Calculated properties

1. GaMnSi [I4/mmm]: r2SCAN magnetic moment 0.00 μB per formula unit
2. Fe2Mn7O6 [C2/m]: r2SCAN+rVV10 (remark: another spin order may be lower) magnetic moment 32.16 μB per formula unit
3. AlV2Sr3O9 [Cm]: PBE+U (remark: another spin order may be lower) magnetic moment 1.01 μB per formula unit
4. ZrTi3CrN5 [I4mm]: HSE06 (remark: another spin order may be lower) magnetic moment 2.25 μB per formula unit
5. NaCa2C6S2 [R3m]: r2SCAN magnetic moment 0.00 μB per formula unit
6. Cd2Pt2Ba [I4/mmm]: PBE magnetic moment 0.00 μB per formula unit
7. Ir3Fe3Pd [Cmcm]: PBEsol magnetic moment 0.00 μB per formula unit
8. Ga3O3(AsO4) [R3m]: r2SCAN magnetic moment 0.00 μB per formula unit